DFT results

| crystal | space group | method | result |
|---|---|---|---|
| BaMg2(PO4)2 | P-3 | r2SCAN meta-GGA | unit cell volume 199.2 Å³; number of atoms in the cell 13 |
| ScY2Zn | No. 99 | r2SCAN+SOC | cell volume (4 atoms) 103.9 Å³; volume per atom 25.97 Å³ |
| CuAlO2 | R3m | DFT (PBEsol) | unit cell volume (hexagonal axes, 12 atoms) 132.1 Å³; volume per atom 11.01 Å³ |
| HSb2V4 | No. 139 | DFT (PBEsol) | unit-cell volume 199.6 Å³; number of formula units Z 2 |
| ordered PbSe0.5Te0.5 | No. 31 | r2SCAN meta-GGA | cell volume V (8 atoms) 261.0 Å³; volume per atom 32.62 Å³ |
| AgCl8Cs3Hg2 | No. 164 | r2SCAN+rVV10 | unit cell volume (14 atoms) 450.0 Å³ |
| fluorite-type Ga2Pt | - | r2SCAN meta-GGA | unit cell volume (12 atoms) 209.2 Å³ |
| aluminium nitride | No. 216 | DFT (PBEsol) | cell volume (8 atoms) 83.89 Å³; volume per atom 10.49 Å³ |
| Ga4PAs2Sb | Amm2 | PET-MAD-S 1.6 (machine-learned potential) | volume of the unit cell 378.3 Å³; number of atoms in the cell 16 |
| scheelite lutetium vanadate | - | DFT (PBEsol) | unit cell volume 269.7 Å³; number of formula units Z 4 |
| Al6O12W | No. 148 | r2SCAN meta-GGA | unit cell volume (hexagonal axes, Z = 3) 506.2 Å³ |
| Na2NbO6Ta | No. 99 | MACE-MPA-0 (machine-learned potential) | unit cell volume (10 atoms) 129.0 Å³ |
| Al3Pt2 | No. 164 | EAM (force field) | volume of the conventional unit cell (Z = 1) 82.02 Å³ |
| IrNi | I41/amd | HISS | cell volume V 96.67 Å³; number of formula units Z 4 |
| molybdenum(VI) sulfide | No. 148 | rev-vdW-DF2 | cell volume V (hexagonal axes, Z = 6) 487.4 Å³; volume per atom 20.31 Å³ |
| Al3GeTi12 | No. 47 | r2SCAN meta-GGA | unit cell volume 265.9 Å³; number of formula units Z 1 |